Within r2SCAN+rVV10, amorphous Sb8As6Te86 (remark: a learned potential made the glass; this method failed its lab check; its conductivities tend to be low) is found to have a kAF (T = 300 K) of 0.145 W/m-K and a heat diffusivity at 300 K of 0.128 mm²/s.

amorphous 85.1SiO2–8B2O3–6.9Al2O3 (mol%) was studied in r2SCAN+rVV10 (remark: a learned potential made the glass; this method failed its lab check; its conductivities tend to be low), where its kAF (T = 300 K) equals 0.883 W/m-K and its heat diffusivity at 300 K equals 0.512 mm²/s.

Within r2SCAN+rVV10, amorphous 43.1CaO–19.8Al2O3–37.1SiO2 (mol%) (remark: a learned potential made the glass; this method failed its lab check; its conductivities tend to be low) is found to have a kAF (T = 300 K) of 0.910 W/m-K and a heat diffusivity at 300 K of 0.432 mm²/s.

amorphous 56SiO2–24GeO2–20MgO (mol%) was studied in r2SCAN+rVV10 (remark: a learned potential made the glass; this method failed its lab check; its conductivities tend to be low), where its kAF (T = 300 K) equals 0.818 W/m-K and its heat diffusivity at 300 K equals 0.424 mm²/s.

amorphous Si52Y37Al11 oxide was studied in r2SCAN+rVV10 (remark: a learned potential made the glass; this method failed its lab check; its conductivities tend to be low), where its kAF (T = 300 K) equals 0.751 W/m-K and its heat diffusivity at 300 K equals 0.363 mm²/s.

amorphous 96.9ZrO2–3.1Sc2O3 (mol%) was studied in r2SCAN+rVV10 (remark: a learned potential made the glass; this method failed its lab check; its conductivities tend to be low), where its kAF (T = 300 K) equals 1.06 W/m-K and its heat diffusivity at 300 K equals 0.417 mm²/s.

Within r2SCAN+rVV10, amorphous C54Si46 (2.598 g/cc) (remark: a learned potential made the glass; the glass is under strong stress; this method failed its lab check; its conductivities tend to be low) is found to have a kAF (T = 300 K) of 1.30 W/m-K and a heat diffusivity at 300 K of 0.647 mm²/s.

amorphous 60.4TiO2–29.7HfO2–9.9Al2O3 (mol%) was studied in r2SCAN+rVV10 (remark: a learned potential made the glass; this method failed its lab check; its conductivities tend to be low), where its kAF (T = 300 K) equals 1.02 W/m-K and its heat diffusivity at 300 K equals 0.390 mm²/s.

amorphous Hf0.65Si0.35O0.8N0.8 was studied in r2SCAN+rVV10 (remark: a learned potential made the glass; this method failed its lab check; its conductivities tend to be low), where its kAF (T = 300 K) equals 0.684 W/m-K and its heat diffusivity at 300 K equals 0.297 mm²/s.

amorphous N38Si32H30 (2.261 g/cc) was studied in r2SCAN+rVV10 (remark: a learned potential made the glass; this method failed its lab check; its conductivities tend to be low), where its kAF (T = 300 K) equals 0.813 W/m-K and its heat diffusivity at 300 K equals 0.436 mm²/s.

amorphous Hf52Y48 oxide was studied in r2SCAN+rVV10 (remark: a learned potential made the glass; this method failed its lab check; its conductivities tend to be low), where its kAF (T = 300 K) equals 0.869 W/m-K and its heat diffusivity at 300 K equals 0.352 mm²/s.

amorphous 70TeO2–20WO3–10La2O3 (mol%) was studied in r2SCAN+rVV10 (remark: a learned potential made the glass; this method failed its lab check; its conductivities tend to be low), where its kAF (T = 300 K) equals 0.492 W/m-K and its heat diffusivity at 300 K equals 0.240 mm²/s.

Within r2SCAN+rVV10, amorphous 69ZrO2–26SiO2–5HfO2 (mol%) (remark: a learned potential made the glass; this method failed its lab check; its conductivities tend to be low) is found to have a kAF (T = 300 K) of 0.885 W/m-K and a heat diffusivity at 300 K of 0.382 mm²/s.

Within r2SCAN+rVV10, amorphous As8Te60S32 (remark: a learned potential made the glass; this method failed its lab check; its conductivities tend to be low) is found to have a kAF (T = 300 K) of 0.144 W/m-K and a heat diffusivity at 300 K of 0.118 mm²/s.

Within r2SCAN+rVV10, amorphous Al45Si43P12 oxide (remark: a learned potential made the glass; this method failed its lab check; its conductivities tend to be low) is found to have a kAF (T = 300 K) of 0.961 W/m-K and a heat diffusivity at 300 K of 0.501 mm²/s.

amorphous Ge43Se57 was studied in r2SCAN+rVV10 (remark: a learned potential made the glass; this method failed its lab check; its conductivities tend to be low), where its kAF (T = 300 K) equals 0.184 W/m-K and its heat diffusivity at 300 K equals 0.129 mm²/s.

Within r2SCAN+rVV10, amorphous 77SiO2–23SrO (mol%) (remark: a learned potential made the glass; the cells have voids; this method failed its lab check; its conductivities tend to be low) is found to have a kAF (T = 300 K) of 0.723 W/m-K and a heat diffusivity at 300 K of 0.406 mm²/s.

amorphous 64ZrO2–36SiO2 (mol%) was studied in r2SCAN+rVV10 (remark: a learned potential made the glass; this method failed its lab check; its conductivities tend to be low), where its kAF (T = 300 K) equals 0.839 W/m-K and its heat diffusivity at 300 K equals 0.371 mm²/s.

Within r2SCAN+rVV10, amorphous Hf94Mg6 oxide (remark: a learned potential made the glass; this method failed its lab check; its conductivities tend to be low) is found to have a kAF (T = 300 K) of 0.841 W/m-K and a heat diffusivity at 300 K of 0.327 mm²/s.

amorphous C56B30N14 (2.801 g/cc) was studied in r2SCAN+rVV10 (remark: a learned potential made the glass; this method failed its lab check; its conductivities tend to be low), where its kAF (T = 300 K) equals 1.99 W/m-K and its heat diffusivity at 300 K equals 0.886 mm²/s.

amorphous Hf58Si29Ti13 oxide was studied in r2SCAN+rVV10 (remark: a learned potential made the glass; this method failed its lab check; its conductivities tend to be low), where its kAF (T = 300 K) equals 0.699 W/m-K and its heat diffusivity at 300 K equals 0.305 mm²/s.

amorphous Ge31In18S41Te10 was studied in r2SCAN+rVV10 (remark: a learned potential made the glass; this method failed its lab check; its conductivities tend to be low), where its kAF (T = 300 K) equals 0.225 W/m-K and its heat diffusivity at 300 K equals 0.147 mm²/s.

Within r2SCAN+rVV10, amorphous Ge20Te52S28 (remark: a learned potential made the glass; this method failed its lab check; its conductivities tend to be low) is found to have a kAF (T = 300 K) of 0.129 W/m-K and a heat diffusivity at 300 K of 0.108 mm²/s.

amorphous C89H11 at 2.505 g/cm³ was studied in r2SCAN+rVV10 (remark: a learned potential made the glass; this method failed its lab check; its conductivities tend to be low), where its kAF (T = 300 K) equals 1.88 W/m-K and its heat diffusivity at 300 K equals 0.995 mm²/s.

amorphous 37.9Bi2O3–62.1TeO2 (mol%) was studied in r2SCAN+rVV10 (remark: a learned potential made the glass; this method failed its lab check; its conductivities tend to be low), where its kAF (T = 300 K) equals 0.477 W/m-K and its heat diffusivity at 300 K equals 0.237 mm²/s.

amorphous Zr58Pb37Ba5 oxide was studied in r2SCAN+rVV10 (remark: a learned potential made the glass; this method failed its lab check; its conductivities tend to be low), where its kAF (T = 300 K) equals 0.593 W/m-K and its heat diffusivity at 300 K equals 0.287 mm²/s.

Within r2SCAN+rVV10, amorphous Hf0.82Lu0.18O0.764N0.764 (remark: a learned potential made the glass; this method failed its lab check; its conductivities tend to be low) is found to have a kAF (T = 300 K) of 0.789 W/m-K and a heat diffusivity at 300 K of 0.328 mm²/s.

amorphous Sn52Ga27In11Zn10 oxide was studied in r2SCAN+rVV10 (remark: a learned potential made the glass; this method failed its lab check; its conductivities tend to be low), where its kAF (T = 300 K) equals 0.814 W/m-K and its heat diffusivity at 300 K equals 0.323 mm²/s.

Within r2SCAN+rVV10, amorphous Al0.73La0.27O1.147N0.235 (remark: a learned potential made the glass; this method failed its lab check; its conductivities tend to be low) is found to have a kAF (T = 300 K) of 0.945 W/m-K and a heat diffusivity at 300 K of 0.426 mm²/s.

Within r2SCAN+rVV10, amorphous Sb21S79 (remark: a learned potential made the glass; this method failed its lab check; its conductivities tend to be low) is found to have a kAF (T = 300 K) of 0.162 W/m-K and a heat diffusivity at 300 K of 0.118 mm²/s.

amorphous 28.7La2O3–52.9SiO2–18.4Al2O3 (mol%) was studied in r2SCAN+rVV10 (remark: a learned potential made the glass; this method failed its lab check; its conductivities tend to be low), where its kAF (T = 300 K) equals 0.693 W/m-K and its heat diffusivity at 300 K equals 0.337 mm²/s.

Within r2SCAN+rVV10, amorphous 66.7SiO2–19.3K2O–14Na2O (mol%) (remark: a learned potential made the glass; this method failed its lab check; its conductivities tend to be low) is found to have a kAF (T = 300 K) of 0.600 W/m-K and a heat diffusivity at 300 K of 0.327 mm²/s.